{"compound": "Al12Ru4Tb3", "space_group": "P63/mmc", "method": "r2SCAN", "NN Ru–Al separation [Å]": 2.38, "NN Tb–Al separation [Å]": 2.94}